According to r²SCAN, MgInIO<sub>6</sub> (P-31c) has a unit-cell volume (18 atoms) of 212.9 Å³.
According to PBEsol, Sc<sub>2</sub>InAlN<sub>4</sub> (C2/m) has a unit cell volume of 173.0 Å³ and a number of formula units Z of 2.
At the HSE06 level, Ca<sub>4</sub>Sn<sub>2</sub>Se<sub>7</sub>S (Pm) shows a unit-cell volume of 361.4 Å³ and a number of formula units Z of 1.
At the SevenNet-0 (machine-learned potential) level, Fe<sub>8</sub>CoNi<sub>3</sub> (P-3m1) shows a unit cell volume (12 atoms) of 124.7 Å³ and a volume per atom of 10.39 Å³.